Calculated properties

La2Rh4Ge3P [P-4m2, tetragonal]; r²SCAN; electrons per atom (filled shells, La 5d) 2.1; band centre from the Fermi level (filled shells, La 5d) -2.84 eV; electrons per atom (filled shells, La 4f) 0.2; band centre from the Fermi level (filled shells, La 4f) -1.97 eV; electrons per atom (filled shells, Rh 4d) 8.3; band centre from the Fermi level (filled shells, Rh 4d) -2.88 eV